Calculated properties

DFT-HSE06 gives Ge$_2$STe$_3$Y$_6$ in C2/m a calculated band gap with spin-orbit coupling of 0.00 eV. DFT-r2SCAN gives PaBe13 in Fm-3c a calculated band gap with spin-orbit coupling of 0.00 eV. DFT-r2SCAN gives Pu2Ti2O5Se2 in I4/mmm a calculated band gap with spin-orbit coupling of 0.00 eV. HSEsol predicts that K40Cu7GaO16Se8 in Imm2 has a calculated band gap with spin-orbit coupling of 1.98 eV, a density of 2.58 g/cm³ and an energy above competing phases of 20 meV/atom. DFT-r2SCAN predicts that Ga$_2$Pt$_2$SrZn in P$\bar{3}$m1 has a calculated band gap with spin-orbit coupling of 0.00 eV. B3LYP predicts that GeO$_{48}$Pb$_8$Ti$_{15}$ in Cm has a calculated band gap with spin-orbit coupling of 2.51 eV, a density of 6.06 g/cm³ and an energy above competing phases of 60 meV/atom. DFT-HSE06 predicts that HfSe in Pnma has a calculated band gap with spin-orbit coupling of 0.00 eV. DFT-r2SCAN predicts that Ru$_3$Sb$_2$Sc$_3$Si in P$\bar{6}$2m has a calculated band gap with spin-orbit coupling of 0.00 eV.